Simulation summary

Ni3ZnSi2 (P1)
functional: r2SCAN, for the best-conducting or the mean polarisation
remark: above a zero of ε1 at 0.73 eV that is too damped to count
lowest plasmon energy (best-conducting or mean polarization): 19.69 eV